First-principles data

We ran r²SCAN shifted to the HSE06 gap on CaCuGeO4·H2O (P21/c) and found that its real part of the refractive index at 589 nm with the electric field 28° off the a axis is 1.74, its refractive index for 589 nm light polarised parallel to the b-axis is 1.75 and its refractive index (589 nm, 41° from c) is 1.79.

We ran r²SCAN+rVV10 shifted to the HSE06 gap on InMgRbP2 (C2/m) and found that its refractive index (589 nm, 36° from c) is 2.77, its real part of the refractive index at 589 nm with the electric field 44° off the a axis is 3.02 and its refractive index for 589 nm light polarised parallel to the b-axis is 3.16.

We ran r²SCAN shifted to the HSE06 gap on EuO2H2Cl (P21/m) and found that its real part of the refractive index at 589 nm with the electric field 50° off the a axis is 1.89, its refractive index (589 nm, 27° from c) is 1.95 and its refractive index for 589 nm light polarised parallel to the b-axis is 2.04.

We ran r²SCAN shifted to the HSE06 gap on SrRh2P4O14 (P-1) and found that its n(589 nm) at 52° from the b axis is 1.82, its real part of the refractive index for E ∥ c at 589 nm is 1.87 and its real part of the refractive index at 589 nm with the electric field 35° off the a axis is 1.90.